r2SCAN run on ZrPt2Ag (P4/mmm) finished: volume of the conventional unit cell = 68.88 Å³, number of formula units Z = 1
PBEsol run on BaVF6 (R-3m) finished: volume of the conventional unit cell (hexagonal axes, Z = 3) = 332.7 Å³
PET-OMat-S (machine-learned potential) run on CdZn4S4Se (Imm2, orthorhombic) finished: volume of the conventional unit cell (20 atoms) = 439.5 Å³, volume per atom = 21.98 Å³
r2SCAN+U run on CuBe2CoO4 (P-3m1) finished: volume of the conventional unit cell = 66.40 Å³, number of atoms in the cell = 8
PBEsol run on Ca2ScTaO6 (Fm-3m) finished: volume of the conventional unit cell = 509.1 Å³, number of atoms in the cell = 40
PET-OMat-S (machine-learned potential) run on Na6CS (P-6m2, hexagonal) finished: volume of the conventional unit cell (8 atoms) = 175.0 Å³
PBEsol run on face-centered cubic Al finished: volume of the conventional unit cell (4 atoms) = 64.88 Å³
r2SCAN run on Ba2HfReN5 (Imma) finished: volume of the conventional unit cell = 607.7 Å³, number of atoms in the cell = 36
r2SCAN run on Sc3ZrAu2 (P4/mmm, tetragonal) finished: volume of the conventional unit cell = 125.1 Å³, number of formula units Z = 1
PET-OMat-S (machine-learned potential) run on La2FeCoO6 (C2/c, monoclinic) finished: volume of the conventional unit cell = 474.4 Å³, number of atoms in the cell = 40
r2SCAN+rVV10 run on Ba6RhS2Cl3 (C2/m) finished: volume of the conventional unit cell = 781.7 Å³, number of formula units Z = 2
r2SCAN run on LaRhSb (Pnma) finished: volume of the conventional unit cell (12 atoms) = 282.1 Å³